Calculated properties

1. Ba2PdCu3 (Fmmm): r²SCAN CIELAB lightness L* 73, a* (CIELAB colour) 1, b* value -2, CIE 1976 a,b chroma 3
2. RbZr2(PO4)3 (R-3c), Al on Zr's site: r²SCAN with HSE06 band edges (remark: further charges may be stable) N_unpaired (q = 0) 1, N_unpaired (q = -1) 0.00